We ran PBEsol on intermetallic Rh5Co (P2/m, monoclinic) (collinear up-up-down state) and found that its largest on-site spin moment is 1.576 μB, its total energy relative to the calculation initialised with parallel magnetic moments is 3.412 meV per Co atom, its mean density of states in a window of roughly ±0.4 eV centred on E_F is 1.440 states/eV per atom and its spin polarization P close to the Fermi level is 0.86 %. We ran vdW-DF-cx on ilmenite-type MnNiO3 (-3% (0001) biaxial strain, out-of-plane dimension fixed) and found that its largest on-site spin moment is 2.287 μB. Measurements on unstrained MnNiO3 (R-3) find an ordered moment of 2.2 μB (for Mn, neutron diffraction). We ran r²SCAN+rVV10 on an isolated sheet of Ca2MnI6 (calcium manganese iodide) and found that its largest on-site spin moment is 4.667 μB. When LaFeSe3 (Pnma) is calculated with HSE06, the largest on-site spin moment is 3.228 μB.